PBE0 run on monoclinic hafnium oxide [P21/c, monoclinic], Lu_Hf–Li_i finished: binding energy (positive if they attract) (Lu_Hf(0) + Li_i(+1) → Lu_Hf–Li_i(+1)) = 0.07 eV, binding energy (positive if they attract) (Lu_Hf(-1) + Li_i(+1) → Lu_Hf–Li_i(0)) = 0.29 eV